zirconium titanium nitride ZrTi2N (P6_3/mmc, #194), (20-23) face by r2SCAN -> surface energy 1.97 J m⁻²
BaZrIr intermetallic (P4/nmm, #129), (100) face, 7.0 Å film by HSE06 (remark: doubtful: it includes the strain energy of another functional's geometry) -> surface energy 1.06 J m⁻²
WNi3 (P63/mmc), (10-10) surface, 8.7 Å film by r²SCAN+rVV10 (remark: doubtful: it includes the strain energy of another functional's geometry) -> surface energy 2.55 J m⁻²
sodium nickel oxide NaNiO2 (Pmmn, #59), (100) face, 8.4 Å film by r2SCAN -> surface energy 1.85 J m⁻²
hafnium vanadium arsenide HfVAs (I4/mmm, #139), (110) face by r2SCAN -> surface energy 1.63 J m⁻²
manganese zinc nitride Mn2ZnN (Cmcm, #63), (110) face by r2SCAN -> surface energy 1.02 J m⁻²
antifluorite Li2S(331) slab by r2SCAN -> surface energy 0.53 J m⁻²
Pd3Au2In2Sn (R3m), (11-20) surface, 8.8 Å film by r2SCAN (remark: doubtful: it includes the strain energy of another functional's geometry) -> surface energy 0.80 J m⁻²